Calculated properties

compound	space group	method	remark	result	experiment
Zr₃Al₄	Immm	r2SCAN	-	crystal density 4.791 g cm⁻³; average nearest-neighbor distance ⟨d_NN⟩ 2.714 angstrom; a 3.292 angstrom; cell parameter along the b axis 4.328 angstrom; lattice constant c 18.57 angstrom; average distance from the Al site to its first coordination shell 2.570 angstrom	-
Ti₂Mo₃N₆	P6₃/mcm	r2SCAN	-	crystal density 6.95 g cm⁻³; cohesive energy per atom 6.08 eV per atom; electronic density of states at the Fermi level N(E_F) 0.52 per eV per atom	-
Li₂Sc₃Cr₃O₆(CO₃)₄	P-1	r2SCAN	-	crystal density 3.45 g cm⁻³; E_compound − E_competing phases 30 meV atom⁻¹; cohesive energy per atom 5.98 eV per atom	-
MnRu₂Se₅	C2/m	r2SCAN+rVV10	-	crystal density 6.77 g cm⁻³; E_compound − E_competing phases 233 meV atom⁻¹; cohesive energy per atom 4.21 eV per atom; electronic density of states at the Fermi level N(E_F) 0.11 per eV per atom	-
Ge₂Sb₂Se₅	P2₁/m	r2SCAN+rVV10	-	crystal density 5.71 g cm⁻³; E_compound − E_competing phases 37 meV atom⁻¹; cohesive energy per atom 3.26 eV per atom	-
Y₂C	P-3m1	r2SCAN	-	crystal density 4.502 g cm⁻³; average nearest-neighbor distance ⟨d_NN⟩ 2.478 angstrom; a 3.598 angstrom; lattice constant c 6.245 angstrom; d_min(Y–any atom) 2.478 angstrom	-
TlSb₂	P6/mmm	r2SCAN	-	crystal density 8.537 g cm⁻³; average nearest-neighbor distance ⟨d_NN⟩ 3.225 angstrom; a 5.556 angstrom; lattice constant c 3.259 angstrom; average distance from the Sb site to its 11 nearest neighbors 3.430 angstrom	-
K2Hg6Sn	P-3m1	r2SCAN+rVV10	-	crystal density 9.28 g cm⁻³; E_compound − E_competing phases 9 meV atom⁻¹; cohesive energy per atom 1.31 eV per atom; electronic density of states at the Fermi level N(E_F) 0.40 per eV per atom	-
non-crystalline hafnium aluminum oxynitride (Hf₀.₉₅Al₀.₀₅O₀.₇₉N₀.₇₉)	-	r2SCAN+rVV10	a learned potential made the glass	volumetric mass density 9.74 g cm⁻³	-
non-crystalline Se₀.₅₃Sb₀.₂₈As₀.₁₄Ge₀.₀₅	-	r2SCAN+rVV10	a learned potential made the glass	mass per unit volume 5.020 g cm⁻³; Young's modulus of elasticity 18.544 GPa; mean coordination 2.560; average bond length 2.571 angstrom; energy of formation -0.129 eV per atom	-
a-Co₀.₇₂P₀.₂₃Ga₀.₀₅	-	r2SCAN	a learned potential made the glass	mass per unit volume 7.961 g cm⁻³; mean coordination 11.795; average bond length 2.487 angstrom; energy of formation -0.165 eV per atom	-
Mg₂AgGa₅	I4/mmm	r2SCAN	elastically unstable	crystal density 5.69 g cm⁻³	-
SrF2	P63mc	r2SCAN	-	crystal density 4.39 g cm⁻³; E_compound − E_competing phases 108 meV atom⁻¹; cohesive energy per atom 5.32 eV per atom	SrF2 (Fm-3m): density = 4.24 g/cm³ (293 K), cohesive energy = 1534 kJ/mol, or 5.3 eV per atom (atomization energy of the solid)
B-type Gd₂Si₂O₇	-	r2SCAN	-	crystal density 5.91 g cm⁻³; E_compound − E_competing phases -24 meV atom⁻¹; cohesive energy per atom 6.83 eV per atom	density = 6 g/cm³ (triclinic)
U3O8	Cmmm	r2SCAN+U	-	crystal density 8.28 g cm⁻³; E_compound − E_competing phases 6 meV atom⁻¹	U3O8 (orthorhombic, Amm2): density = 8.3 g/cm³ (293 K)
Cd₇S₅SeTe	R3m	r2SCAN	-	crystal density 6.272 g cm⁻³; average nearest-neighbor distance ⟨d_NN⟩ 2.766 angstrom; a 3.940 angstrom; lattice constant c 68.16 angstrom; average distance from the Cd site to its 6 nearest neighbors 2.797 angstrom	-
Zr₂Ni₁₂P₇	P-6	r2SCAN	-	crystal density 7.43 g cm⁻³; E_compound − E_competing phases 2 meV atom⁻¹; cohesive energy per atom 5.10 eV per atom; electronic density of states at the Fermi level N(E_F) 0.35 per eV per atom	-
Cs₄Au₇Sn₂	R-3m	r2SCAN	-	crystal density 8.67 g cm⁻³; E_compound − E_competing phases -45 meV atom⁻¹; cohesive energy per atom 2.96 eV per atom; electronic density of states at the Fermi level N(E_F) 0.23 per eV per atom	-
Co₃Al	Pmmn	r2SCAN	-	crystal density 7.49 g cm⁻³	-
Hf₂PNSe	P2₁/m	r2SCAN+rVV10	-	crystal density 8.72 g cm⁻³; E_compound − E_competing phases 117 meV atom⁻¹; cohesive energy per atom 6.42 eV per atom; electronic density of states at the Fermi level N(E_F) 0.10 per eV per atom	-
Ba2Zn2(PO4)2(SeO3)	P21/c	r2SCAN	-	crystal density 4.55 g cm⁻³; E_compound − E_competing phases -6 meV atom⁻¹; cohesive energy per atom 5.03 eV per atom	-
non-crystalline Nb₀.₅₄Ta₀.₄₆Ox	-	r2SCAN+rVV10	a learned potential made the glass	mass per unit volume 5.726 g cm⁻³; Young's modulus of elasticity 80.994 GPa; mean number of nearest neighbours around a cation 5.661; average bond length 1.958 angstrom; energy of formation -2.923 eV per atom	-
SrCaSc₂O₅	P2₁/m	r2SCAN	-	crystal density 4.23 g cm⁻³; E_compound − E_competing phases 27 meV atom⁻¹; cohesive energy per atom 6.43 eV per atom	-
Cr2Ga7Ge	R-3m	r2SCAN	-	crystal density 6.33 g cm⁻³; cohesive energy per atom 3.15 eV per atom; electronic density of states at the Fermi level N(E_F) 0.209 per eV per atom	-